DFT results

formula; symmetry; functional; result
CsPu(AsO4)2; P-3; r2SCAN meta-GGA; "electron DOS effective mass 24 mₑ; conduction-band effective DOS at 300 K 2.9e+21 cm⁻³; splitting between the lowest CB and the next like-spin CB 0.37 eV; E_CBM(opposite spin) − E_CBM 0.43 eV; hole effective mass 7.6 mₑ; m_dh* 8.4 mₑ"
Tl2UTe2O8; P-1, no. 2; r2SCAN meta-GGA; "electron DOS effective mass 26 mₑ; conduction-band effective DOS at 300 K 3.3e+21 cm⁻³; energy offset of the second conduction band from the first 0.10 eV; hole effective mass 3.3 mₑ; m_dh* 4.6 mₑ; effective density of states in the valence band at 300 K 2.5e+20 cm⁻³"